Simulation summary

- Sr3NbRu2O9 in Cmmm, no. 65: DFT-PBE conventional cell volume 383.5 Å³, number of formula units Z 2, volume per atom 12.78 Å³
- Li2CaZrO4 in P-3m1, no. 164: DFT (LDA) conventional cell volume (Z = 1) 101.7 Å³, volume per atom 12.71 Å³
- Zr2ScRu3P3 in Amm2: MACE-MPA-0 (machine-learned potential) conventional cell volume 275.4 Å³, number of atoms in the cell 18, volume per atom 15.30 Å³
- Pd4GeSi in P-6m2, no. 187: DFT-PBE conventional cell volume 89.31 Å³, number of formula units Z 1
- Zn3PCl2I in Pm, no. 6: DFT (r2SCAN) conventional cell volume (7 atoms) 182.3 Å³
- SrCaTe4 in P4/nbm, no. 125: revTPSS conventional cell volume 394.2 Å³, number of formula units Z 2
- D019 TiCo3 in P63/mmc, no. 194: DFT-PBEsol conventional cell volume 89.87 Å³, number of formula units Z 2
- ZrO2 in I4/m, no. 87: DFT (r2SCAN) conventional cell volume 390.0 Å³, number of atoms in the cell 24